DFT results

r²SCAN+rVV10 gives NbNi<sub>2</sub>S<sub>3</sub> in #11 a real dielectric function ε<sub>1</sub>(633 nm) of 8.3 and an imaginary part of the dielectric function at 633 nm of 12.
DFT-HSE06 predicts that Sr<sub>2</sub>NiO<sub>3</sub>Cl in #129 has a calculated energy band gap of 0.00 eV.
r²SCAN shifted to the HSE06 gap gives SrTiSi<sub>2</sub>O<sub>7</sub> in #63 a n<sub>a</sub>(589 nm) of 1.73, a refractive index along the b axis at 589 nm of 1.82 and a RI at 589 nm (along c) of 1.71.
DFT-r2SCAN predicts that Na<sub>2</sub>SrAg<sub>2</sub>As<sub>2</sub> in #166 has an electric field gradient V<sub>zz</sub> at Na of -0.26 ×10²¹ V/m², an EFG asymmetry parameter η at the Na site of 0.00, a magnitude of e²qQ/h at the Na site of 0.656 MHz, a maximum sodium nuclear quadrupole resonance (NQR) frequency of 0.328 MHz, an electric field gradient V<sub>zz</sub> at Sr of 0.43 ×10²¹ V/m² and an EFG asymmetry parameter η at the Sr site of 0.00.
RPBE gives LiPd<sub>5</sub>Bi<sub>2</sub> in #51 (remark: +3.14 eV on another face) an energy of carbon adsorption with the revised Perdew–Burke–Ernzerhof (RPBE) functional of 2.60 eV.
r²SCAN+rVV10 predicts that Cs2La2CeS6 in C2/m has an isochoric specific heat capacity (298 K) of 0.297 kJ/(kg K).
DFT-HSE06 gives CuAmS<sub>2</sub> in #14 a calculated smallest direct gap of 0.70 eV.
DFT-r2SCAN predicts that NiCu3Al2 in Cmmm has a real dielectric function ε<sub>1</sub>(633 nm) of -0.47 and an imaginary part of the dielectric function at 633 nm of 11.
r²SCAN+rVV10 gives amorphous Si<sub>0.83</sub>Ca<sub>0.17</sub>O<sub>1.696</sub>N<sub>0.089</sub> (remark: a learned potential made the glass) a harmonic lattice specific heat C<sub>V</sub> at 500 K of 0.946 kJ/(kg K) and a harmonic lattice specific heat C<sub>V</sub> at 600 K of 1.00 kJ/(kg K).
r²SCAN+rVV10 predicts that BaIn in Cmcm has a compression modulus of 26 GPa.
DFT-r2SCAN predicts that the (010) surface plane of Cu<sub>2</sub>MnTe<sub>3</sub> in #43 has a surface energy per unit area of 0.23 J m⁻².
DFT-PBEsol gives Zn<sub>6</sub>SeTe<sub>5</sub> in #146 a second-order elastic constant C<sub>13</sub> of 28.40 GPa, a second-order elastic constant C<sub>33</sub> of 103.3 GPa, a second-order elastic constant C<sub>44</sub> of 19.94 GPa, a Voigt-Reuss-Hill Poisson ratio ν<sub>VRH</sub> of 0.298, a longitudinal wave speed c<sub>L</sub> in a polycrystal of 3.843 km s⁻¹ and a transverse acoustic velocity v<sub>T</sub> in polycrystalline form of 2.062 km s⁻¹.
DFT-r2SCAN gives Ba<sub>2</sub>AgAl<sub>7</sub> in #115 a compression modulus of 55 GPa.
DFT-r2SCAN predicts that Hf<sub>7</sub>ZrO<sub>16</sub> in #119 has a NLO coefficient d<sub>powder</sub> of 0.20 pm/V, a maximum SHG coefficient d for parallel pump and harmonic polarizations of 0.28 pm/V and a Miller's delta of 0.004 pm/V.
DFT-r2SCAN predicts that CoRh<sub>6</sub>Ir in #123 has a mean net atomic charge of Co from Bader analysis of 0.48 e, a mean net atomic charge of Rh from Bader analysis of -0.06 e and a mean net atomic charge of Ir from Bader analysis of -0.14 e.
DFT-r2SCAN predicts that Ti<sub>4</sub>Ta<sub>4</sub>Nb<sub>3</sub> in #12 has a Ti-projected spin moment magnitude from a calculation with spin-orbit coupling of 0.39 μB and a Ta-projected spin moment magnitude from a calculation with spin-orbit coupling of 0.15 μB.
DFT-r2SCAN predicts that KLaP<sub>4</sub>O<sub>12</sub> in #4 has a largest component of the Pockels tensor of 1.25 pm/V, a largest product of the cubed refractive index and the Pockels coefficient of 5.15 pm/V and a maximum electro-optic figure of merit n³r/ε (ε along the field) of 0.76 pm/V.
r²SCAN+U predicts that Fr<sub>2</sub>CuCr<sub>4</sub>O<sub>14</sub>·2H<sub>2</sub>O in #2 has a distance to the convex hull of 0.0 meV per atom, a calculated density of 3.99 g/cm3 and a formation energy per atom including spin-orbit coupling of -1.572 eV/atom.
PBE0 predicts that α-Bi<sub>2</sub>Mo<sub>3</sub>O<sub>12</sub> has a calculated smallest direct gap of 4.73 eV. Measurements on it find a band gap of 2.88 eV.
DFT-r2SCAN predicts that a-Tb<sub>2</sub>Zr<sub>2</sub>O<sub>7</sub>/GaN (remark: a learned potential made the glass) has a dielectric film density of 6.496 g/cm3 and a high-frequency dielectric constant of the insulator of 4.079.
DFT-r2SCAN gives Ir<sub>2</sub>ZnAl in #123 an a-axis resistivity at 300 K of 2.7 micro-ohm cm and a c-axis resistivity at 300 K of 3.2 micro-ohm cm.
DFT-r2SCAN predicts that NdNi2Sb2 in I4/mmm, tetragonal has a width of the photon-energy range with indefinite permittivity of 0.00 eV, a C* (CIE L*C*h) of 7, a L* colour parameter of 75, an a* value of 1, a b* of 7 and a smallest principal value of ħω_p of 4.17 eV.
DFT-HSE06 predicts that SrPt2ZnMg in I-4m2 has a calculated energy band gap of 0.00 eV.
DFT-r2SCAN predicts that HfZrCr<sub>4</sub> in #22 has a compression modulus of 70 GPa.
r²SCAN+rVV10 predicts that a Fm-3m PbSe(110)/I4/mmm Bi<sub>2</sub>O<sub>2</sub>Te(103) stack has a work of separation (WoS) of 0.618 J m⁻² and a minimum distance across the interface d<sub>min</sub> of 2.36 angstrom.
r²SCAN + spin-orbit coupling gives RbInH2 in Cmcm a SOC-induced valence-band spin splitting of 0.00 meV, an α (VB spin splitting) of 0.00 eV Å, a magnitude of the conduction-band spin splitting of 0.00 meV and a linear spin-splitting coefficient of the conduction band of 0.00 eV Å.
DFT-HSE06 gives a substitutional P impurity at the Si site in sinoite (Si<sub>2</sub>N<sub>2</sub>O) a spin magnetic moment in the +1 charge state of 0 μB and a spin magnetic moment in the -1 charge state of 0 μB.
r²SCAN+U+rVV10 predicts that Fe2H2Br7 in P1 has a distance to the convex hull of 97 meV per atom and a calculated density of 3.74 g/cm3.
DFT-r2SCAN gives BaTa<sub>2</sub>O<sub>6</sub> in #162 (at 300 K) a lattice component of thermal conductivity (κ<sub>l</sub>) of 3.3 W/m-K, a κ<sub>lat</sub> without phonon-isotope scattering of 3.3 W/m-K, a κ<sub>ph</sub> with boundary scattering for 100 nm grains of 2.7 W/m-K, a lattice component of thermal diffusivity of 1.6 mm²/s, a C<sub>V</sub>/V of 2.02 MJ/(m³ K) and an anharmonic linewidth/frequency (heat-capacity-weighted, %) of 2.9.
DFT-r2SCAN predicts that NiCuP in #216 has a wavelength of the dip in reflectivity of 460 nm and a reflectance at the dip of 30 %.
r²SCAN+U predicts that EuAmZrTiO<sub>6</sub> in #216 has a nearest-neighbour bond length d(Ti–O) of 1.96 angstrom, a nearest-neighbour bond length d(Zr–O) of 2.07 angstrom, a nearest-neighbour bond length d(Am–O) of 2.85 angstrom and a nearest-neighbour bond length d(Eu–O) of 2.85 angstrom.
HSE06 + spin-orbit coupling gives electrons as charge carriers in C<sub>4</sub>H<sub>12</sub>F<sub>2</sub>Ga<sub>2</sub>N<sub>2</sub>O<sub>8</sub>P<sub>2</sub> in #2 a largest ratio of power factor to scattering time at 300 K of 3.6 ×10¹⁰ W/(m K² s), a largest ratio of power factor to scattering time at 600 K of 9.8 ×10¹⁰ W/(m K² s) and a largest ratio of power factor to scattering time at 900 K of 17 ×10¹⁰ W/(m K² s).